First-principles data

SnNbTi in P63/mmc / DFT (r2SCAN) / CIE L* 78 / color coordinate a* 0.00 / colour coordinate b* 1 / chroma (C*_ab) 1
RuHf2Si2 in Immm / DFT (r2SCAN) / CIE L* 77 / color coordinate a* -1 / colour coordinate b* 9 / chroma (C*_ab) 9
Pd5HfSc2 in Pbam / DFT (r2SCAN) / CIE L* 76 / color coordinate a* -3 / colour coordinate b* 9 / chroma (C*_ab) 10
Au2Ag3La4 in P-3m1 / DFT (r2SCAN) / CIE L* 81 / color coordinate a* 4 / colour coordinate b* 9 / chroma (C*_ab) 9
InZn2Ta in P4/mmm / DFT (r2SCAN) / CIE L* 76 / color coordinate a* -5 / colour coordinate b* 2 / chroma (C*_ab) 5
AlGa4Cu3La2 in P-4m2 / DFT (r2SCAN) / CIE L* 77 / color coordinate a* 1 / colour coordinate b* 2 / chroma (C*_ab) 2
SrRh6Ge3Si in P-6m2 / DFT (r2SCAN) / CIE L* 78 / color coordinate a* 0.00 / colour coordinate b* 5 / chroma (C*_ab) 5
Rh3ScP2 in C2/m / DFT (r2SCAN) / CIE L* 77 / color coordinate a* -1 / colour coordinate b* 3 / chroma (C*_ab) 3
NiPdSe3 in P21/m / DFT (r2SCAN) / CIE L* 76 / color coordinate a* 1 / colour coordinate b* 5 / chroma (C*_ab) 5
ZrSc in Pmmn / DFT (r2SCAN) / CIE L* 80 / color coordinate a* 0.00 / colour coordinate b* -1 / chroma (C*_ab) 1
K2IrBr6 in Fm-3m / r²SCAN+rVV10 / CIE L* 44 / color coordinate a* 0.00 / colour coordinate b* -8 / chroma (C*_ab) 8
Ga8Ca in I4/mmm / DFT (r2SCAN) / CIE L* 93 / color coordinate a* 0.00 / colour coordinate b* -1 / chroma (C*_ab) 1